{"compound": "trigonal C2 Hf1 N1 Nb2", "space_group": "P3m1, No. 156", "method": "r2SCAN", "unit-cell volume [Å³]": 68.80, "number of formula units Z": 1}
{"compound": "tetragonal O6 Sr2 Ti1 Zr1", "space_group": "I4/m, No. 87", "method": "r2SCAN+rVV10", "unit-cell volume [Å³]": 255.9, "number of formula units Z": 2, "volume per atom [Å³]": 12.80}
{"compound": "orthorhombic Ga2 Ge2 S7", "space_group": "Cmc21, No. 36", "method": "r2SCAN", "unit-cell volume [Å³]": 1010, "number of formula units Z": 4, "volume per atom [Å³]": 22.95}
{"compound": "Nb2NClF6", "space_group": "Pma2", "method": "r2SCAN+D4", "unit-cell volume [Å³]": 341.4, "number of formula units Z": 2, "volume per atom [Å³]": 17.07}
{"compound": "orthorhombic Be1 Se3 Te1 Zn3", "space_group": "Pmm2, No. 25", "method": "PET-OMAD-S (machine-learned potential)", "unit-cell volume [Å³]": 178.1, "number of atoms in the cell": 8, "volume per atom [Å³]": 22.26}
{"compound": "rhombohedral Al2 As7 Ga2 In3", "space_group": "R3m, No. 160", "method": "PBEsol", "unit-cell volume (hexagonal axes) [Å³]": 1050, "number of formula units Z": 3, "volume per atom [Å³]": 25.00}
{"compound": "trigonal Cs1 H1 K1 Sb1", "space_group": "P3m1, No. 156", "method": "B1WC", "unit-cell volume [Å³]": 146.0, "number of atoms in the cell": 4}
{"compound": "Nb2Fe3Co", "space_group": "R-3m", "method": "r2SCAN", "unit-cell volume (hexagonal axes) [Å³]": 245.2, "number of atoms in the cell": 18}
{"compound": "Mg5S2SeTe2", "space_group": "Cm", "method": "PBEsol", "unit-cell volume [Å³]": 542.0, "number of formula units Z": 2}
{"compound": "orthorhombic As1 Ru1 V1", "space_group": "Pnma, No. 62", "method": "r2SCAN", "unit-cell volume (12 atoms) [Å³]": 175.2, "volume per atom [Å³]": 14.60}
{"compound": "monoclinic Li2SO4·H2O", "space_group": "P21, No. 4", "method": "r2SCANh", "unit-cell volume [Å³]": 203.2, "number of atoms in the cell": 20}
{"compound": "Ni2ZrSn", "space_group": "Fm-3m", "method": "r2SCAN", "unit-cell volume [Å³]": 245.8, "number of formula units Z": 4, "volume per atom [Å³]": 15.36}
{"compound": "PdTe5", "space_group": "P2/m", "method": "LDA", "unit-cell volume (Z = 1) [Å³]": 163.0}
{"compound": "trigonal Mg2 O3 Zn1", "space_group": "P-3m1, No. 164", "method": "HSE06", "unit-cell volume [Å³]": 56.64, "number of atoms in the cell": 6}
{"compound": "monoclinic Br6 Pd1 Se2", "space_group": "C2/m, No. 12", "method": "rev-vdW-DF2", "unit-cell volume (Z = 2) [Å³]": 587.9}
{"compound": "orthorhombic Fr8 Sb2 Te1", "space_group": "Immm, No. 71", "method": "r2SCAN+rVV10", "unit-cell volume [Å³]": 1160, "number of atoms in the cell": 22}
{"compound": "tetragonal Cu1 Ga3 P2 S2", "space_group": "P-4m2, No. 115", "method": "r2SCAN+D3(BJ)-ATM", "unit-cell volume [Å³]": 153.8, "number of atoms in the cell": 8, "volume per atom [Å³]": 19.23}
{"compound": "Mn13Al4Ge2Sb2O28", "space_group": "C2/m", "method": "r2SCAN+U", "unit-cell volume (98 atoms) [Å³]": 1163}
{"compound": "rock-salt lithium bromide", "space_group": "Fm-3m, No. 225", "method": "PBE", "unit-cell volume (8 atoms) [Å³]": 166.9}
{"compound": "orthorhombic As2 Ca4 Li4 P1 Sb1", "space_group": "Fmm2, No. 42", "method": "PET-OMAD-S (machine-learned potential)", "unit-cell volume (48 atoms) [Å³]": 1028}
{"compound": "trigonal Hg6 S3 Se2 Te1", "space_group": "P3m1, No. 156", "method": "HISS", "unit-cell volume [Å³]": 336.2, "number of atoms in the cell": 12}
{"compound": "tetragonal Cd1 Se1 Sn1 Te1", "space_group": "P4mm, No. 99", "method": "optB88-vdW", "unit-cell volume (4 atoms) [Å³]": 119.2}
{"compound": "orthorhombic K2 Pt1 S2", "space_group": "Immm, No. 71", "method": "r2SCAN", "unit-cell volume (Z = 2) [Å³]": 241.7, "volume per atom [Å³]": 24.17}
{"compound": "monoclinic Ag2 Cs2 Ga1 Rb1 S4", "space_group": "P21/c, No. 14", "method": "r2SCAN+rVV10", "unit-cell volume [Å³]": 1254, "number of atoms in the cell": 40}